DFT results

KTaP4O13 (space group P2_12_12_1), vacancy on the O sublattice (V_O), site 4a at 0.1 0.4 0.92; r2SCAN with HSE06 band edges (remark: further charges may be stable); (2+/0) charge transition level above the VBM: 2.42 eV; (2+/0) charge transition level below the CBM: 3.01 eV
Sr2FeZrO6 (space group Fm-3m); r2SCAN+U; electric field gradient V_zz at Sr: 0.00 ×10²¹ V/m²; electric field gradient V_zz at O: 5.76 ×10²¹ V/m²; asymmetry parameter of the electric field gradient at O: 0.01; absolute value of eQV_zz/h at the oxygen nucleus: 3.57 MHz; maximum oxygen nuclear quadrupole resonance (NQR) frequency: 1.07 MHz
In2SiO5 (space group C2/c); HSE06; volume: 12.5 Å^3/atom
amorphous Si0.9Zr0.1O1.45N0.36; r2SCAN+rVV10 (remark: a learned potential made the glass); mass density (ρ): 2.73 g/cm³